DFT results

With optB88-vdW, we obtain for the Nb-Co compound NbCo5 [P-62m] (remark: another spin order may be lower) a total spin moment of 3.89 μB per formula unit. With r2SCAN+rVV10, we obtain for BN (boron nitride) [Fmm2] a total spin moment per formula unit of 0.00 μB. With DFT (r2SCAN), we obtain for GdSiSe3 [P2_1/c] (remark: the magnetic order is undecided) a total magnetic moment per formula unit of 0.00 μB. With rev-vdW-DF2, we obtain for CaMgP2Se6 [R3] a net magnetic moment of 0.00 μB/formula unit. With DFT (r2SCAN), we obtain for Ni2Ir3TaO12 (nickel iridium tantalum oxide) [Cmmm] a magnetic moment of 0.00 μB per formula unit. Calculations on Cs5Mn6Sb4As2 [I4/mmm] with DFT (PBE) yield a total spin moment of 0.00 μB/formula unit. Calculations on cubic BaFeO3 [Pm-3m] with BLYP yield a magnetic moment per formula unit of 3.51 μB. With PBEsol+U, we obtain for MgNiTi2O6 [R3] (remark: other calculations of this phase find no net moment) a total spin moment of 2.0 μB per formula unit. Calculations on Co8Zn5B4 (cobalt zinc boride) [Cmmm] with DFT (PBE) yield a total spin moment of 0.00 μB/formula unit. With DFT (r2SCAN), we obtain for the Co-Cu compound Co8Cu [I4/mmm] a magnetic moment of 14.75 μB/formula unit. Calculations on Ni7Be6P2 (nickel beryllium phosphide) [R-3m] with DFT (r2SCAN) yield a net moment of 0.00 μB/formula unit. Calculations on CsCuMoO4 (cesium copper molybdenum oxide) [F-43m] with hybrid DFT (HSE06) yield a total spin moment of 0.00 μB/formula unit. Calculations on Cs2MnCrBr6 [I4/mmm] with r2SCAN+U+rVV10 yield a net moment of 9.0 μB/formula unit. Calculations on BaTbMn2O5 (barium terbium manganese oxide) [P4/mmm] with DFT (r2SCAN) (remark: 4f moments left out) yield a net magnetic moment of 0.00 μB per formula unit. With DFT (r2SCAN), we obtain for PaOsSb (protactinium osmium antimonide) [F-43m] a magnetic moment of 0.00 μB per formula unit. With hybrid DFT (HSE06), we obtain for rosiaite-type lead metaantimonate a total spin moment of 0.00 μB per formula unit.